- NdSeF (P4/nmm): r2SCAN largest phonon frequency in the Brillouin zone 394 1/cm, highest zone-center longitudinal optical phonon frequency 393 1/cm, mean vibrational frequency 173 1/cm, Debye temperature from the mean phonon frequency 332 K, widest gap in the phonon density of states 0 1/cm, zero-point vibrational energy 32.2 meV atom⁻¹
- triclinic C₁₀H₁₄MnN₈O₂ (P1̄, no. 2): r2SCAN+rVV10 largest phonon frequency in the Brillouin zone 3158 1/cm, mean vibrational frequency 1071 1/cm, Debye temperature from the mean phonon frequency 2055 K, widest gap in the phonon density of states 702 1/cm, zero-point vibrational energy 199.2 meV atom⁻¹, specific heat at constant volume at 298 K 1.16 kJ/(kg K)
- β-Sn (I41/amd): r2SCAN largest phonon frequency in the Brillouin zone 131 1/cm, mean vibrational frequency 84 1/cm, Debye temperature from the mean phonon frequency 161 K, widest gap in the phonon density of states 0 1/cm, zero-point vibrational energy 15.6 meV atom⁻¹, specific heat at constant volume at 298 K 0.207 kJ/(kg K) [expt.: Debye temperature = 195 K (white)]
- triclinic MnV₂TeO₇ (P1̄, no. 2): r2SCAN+U largest phonon frequency in the Brillouin zone 933 1/cm, highest zone-center longitudinal optical phonon frequency 933 1/cm, mean vibrational frequency 376 1/cm, Debye temperature from the mean phonon frequency 722 K, widest gap in the phonon density of states 44 1/cm, zero-point vibrational energy 70.0 meV atom⁻¹